[r²SCAN+rVV10] NaLuP2Se6 in P-31c: P–Se nearest-neighbor distance = 2.20 Å, Lu–Se nearest-neighbor distance = 2.80 Å, Na–Se nearest-neighbor distance = 3.00 Å
[r²SCAN+rVV10] Zn2RuCl8 (zinc ruthenium chloride) in P-1, no. 2: Ru–Cl nearest-neighbor distance = 2.31 Å, Zn–Cl nearest-neighbor distance = 2.31 Å
[r²SCAN+U] m = 4 monophosphate tungsten bronze W2O4(PO4): P–O nearest-neighbor distance = 1.52 Å, W–O nearest-neighbor distance = 1.82 Å
[r2SCAN meta-GGA] SrPuO4 (strontium plutonium oxide) in C2/m, no. 12: Pu–O nearest-neighbor distance = 1.94 Å, Sr–O nearest-neighbor distance = 2.52 Å
[r2SCAN meta-GGA] K2Cu2TiS4 (potassium copper titanium sulfide) in P42/mcm, no. 132: Ti–S nearest-neighbor distance = 2.27 Å, Cu–S nearest-neighbor distance = 2.34 Å, K–S nearest-neighbor distance = 3.37 Å
[r2SCAN meta-GGA] ThCoBN in P4/nmm, no. 129: B–N nearest-neighbor distance = 1.54 Å, Co–B nearest-neighbor distance = 2.10 Å, Th–N nearest-neighbor distance = 2.50 Å
[r²SCAN+rVV10] Na2Ni(NH3)2(NH2)4 in I4/m: N–H nearest-neighbor distance = 1.02 Å, Ni–N nearest-neighbor distance = 1.91 Å, Na–N nearest-neighbor distance = 2.43 Å
[r²SCAN+U+rVV10] titanium(III) oxide chloride in Pmmn, no. 59: Ti–O nearest-neighbor distance = 1.96 Å, Ti–Cl nearest-neighbor distance = 2.42 Å